Calculated properties

Sc5Ga3 (P63/mcm) was studied in DFT (PBEsol), where its total magnetic moment equals 0.00 μB/formula unit. the ruthenium iron nitride RuFe3N (C2) was studied in r2SCAN+rVV10 (remark: another spin order may be lower), where its total magnetic moment equals 7.97 μB/formula unit. Ti4TaAl3 (P4/mmm) was studied in DFT (r2SCAN) (remark: the magnetic order is undecided), where its total magnetic moment equals 0.00 μB/formula unit. Within hybrid DFT (HSE06), Co3Ni2AgIn2 intermetallic (R3m) (remark: another spin order may be lower) is found to have a total magnetic moment of 7.44 μB/formula unit. Within DFT (r2SCAN), the terbium iron germanide TbFe6Ge4 (R-3m) (remark: 4f moments left out) is found to have a total magnetic moment of 0.00 μB/formula unit. the barium nickel sulfide Ba2Ni3S5 (Cmmm) was studied in optB88-vdW (remark: another spin order may be lower), where its total magnetic moment equals 1.43 μB/formula unit. AlGaSi6As2 (R3m) was studied in r2SCAN+rVV10, where its total magnetic moment equals 0.00 μB/formula unit. NaPH2 (P2_1/m) was studied in DFT (r2SCAN), where its total magnetic moment equals 0.00 μB/formula unit.